Formula & Space group & Theory & Result \\
\hline
Ba$_{6}$TeSe$_{3}$S$_{2}$ & C2/m & r2SCAN+rVV10 & cell volume 866.4 Å³; number of formula units Z 2 \\
hafnium mononitride (HfN) & P$\bar{6}$2m & SevenNet-l3i5 (machine-learned potential) & cell volume (6 atoms) 77.26 Å³ \\
3R-niobium disulphide & - & PBE+D3(BJ) & cell volume (hexagonal axes) 166.3 Å³; number of formula units Z 3; volume per atom 18.48 Å³ \\
manganese orthoborate (Mn$_{3}$(BO$_{3}$)$_{2}$) & Cc & r2SCAN+U & cell volume (Z = 4) 489.3 Å³ \\